Calculated properties

According to r²SCAN+rVV10, ordered CdSe0.75S0.25 (space group Pmm2) has a cell volume V of 220.1 Å³, a number of atoms in the cell of 8 and a volume per atom of 27.51 Å³.

According to r2SCAN, Sc3Si5 (space group P-62m) has a cell volume V (Z = 1) of 133.6 Å³.

According to SevenNet-l3i5 (machine-learned potential), Ti2TaCo3 (space group P4/mmm) has a cell volume V of 80.80 Å³ and a number of atoms in the cell of 6.

At the r2SCAN level, La2YC (space group P-3m1) shows a cell volume V of 120.5 Å³ and a number of atoms in the cell of 4.

At the r2SCAN level, CoAuIn2Al2 (space group R-3m) shows a cell volume V (hexagonal axes) of 348.3 Å³ and a number of atoms in the cell of 18.

According to r2SCAN, Ti2NbV2B6 (space group Cmmm) has a cell volume V of 211.0 Å³, a number of atoms in the cell of 22 and a volume per atom of 9.590 Å³.

At the r²SCAN+rVV10 level, Ba4SnAs4 (space group P4_2/nmc) shows a cell volume V (Z = 2) of 629.6 Å³.

According to r2SCAN, SrMg4Sn3 (space group P4/mmm) has a cell volume V (8 atoms) of 217.8 Å³.

According to PBEsol, Li2Ti7Nb6O30 (space group P3) has a cell volume V (Z = 1) of 529.1 Å³.

According to LDA, AsTe3 (space group P4/mmm) has a cell volume V of 110.3 Å³ and a number of atoms in the cell of 4.

At the r2SCAN level, BaY2O4 (space group Pnma) shows a cell volume V (Z = 4) of 436.2 Å³ and a volume per atom of 15.58 Å³.

According to r2SCAN, BiMgTaO6 (space group P-42_1m) has a cell volume V of 217.6 Å³ and a number of formula units Z of 2.

According to r2SCAN, Zr3BN (space group R32) has a cell volume V (hexagonal axes, Z = 6) of 464.9 Å³ and a volume per atom of 15.50 Å³.

At the HSE12 level, WFe2Zn (space group P4/mmm) (remark: doubtful) shows a cell volume V (4 atoms) of 56.79 Å³.

At the PET-OMat-S (machine-learned potential) level, cubic RbPbBr3 (space group Pm-3m) shows a cell volume V (Z = 1) of 214.1 Å³ and a volume per atom of 42.81 Å³.

According to r²SCAN+rVV10, orthorhombic InS (space group Pnnm) has a cell volume V (8 atoms) of 189.4 Å³.

According to r²SCAN+D3(BJ), BaNaAuF6 (space group C2) has a cell volume V of 301.7 Å³ and a number of formula units Z of 2.

At the PBEsol level, Mg2GeSiO6 (space group Cc) shows a cell volume V of 454.4 Å³ and a number of formula units Z of 4.

At the r2SCAN level, KRhTe2 (space group R-3m) shows a cell volume V (hexagonal axes) of 337.7 Å³ and a number of atoms in the cell of 12.

According to MS-B86bl, YRhInAl4 (space group P4/mmm) has a cell volume V of 133.0 Å³ and a number of formula units Z of 1.

According to r²SCAN+rVV10, Sc5Se5S3 (space group P2_1) has a cell volume V of 1212 Å³ and a number of formula units Z of 4.

At the r²SCAN+rVV10 level, C12H9Cl2NO4 (space group P-1) shows a cell volume V (56 atoms) of 588.6 Å³.

At the PBEsol level, cubic HfO2 shows a cell volume V (Z = 4) of 128.3 Å³ and a volume per atom of 10.69 Å³.

At the PET-OMat-S (machine-learned potential) level, C15 ThMg2 shows a cell volume V of 625.5 Å³ and a number of formula units Z of 8.

At the PBE level, Hf2Ag (space group Cmcm) shows a cell volume V of 246.2 Å³, a number of atoms in the cell of 12 and a volume per atom of 20.52 Å³.

At the PBEsol level, Ta3ZrC4 (space group Cmmm) shows a cell volume V (Z = 2) of 181.5 Å³.

According to PBEsol, In5N2P2As (space group R3m) has a cell volume V (hexagonal axes) of 649.1 Å³, a number of atoms in the cell of 30 and a volume per atom of 21.64 Å³.

At the r²SCAN+D3(BJ)-ATM level, SrMg2O3 (space group Immm) shows a cell volume V of 145.1 Å³ and a number of formula units Z of 2.

At the Stillinger-Weber (force field) level, Cd2ZnS3 (space group P3m1) shows a cell volume V (Z = 1) of 137.9 Å³ and a volume per atom of 22.99 Å³.

At the SevenNet-l3i5 (machine-learned potential) level, RuCoNiGe6 (space group Imm2) shows a cell volume V of 284.0 Å³ and a number of formula units Z of 2.

At the SevenNet-0+D3(BJ) (machine-learned potential) level, ordered Zr0.5Ti0.5O2 (space group C2/m) shows a cell volume V of 314.5 Å³ and a number of atoms in the cell of 24.

At the r2SCAN level, SmRh2Ge2 (space group I4/mmm) shows a cell volume V (10 atoms) of 177.5 Å³.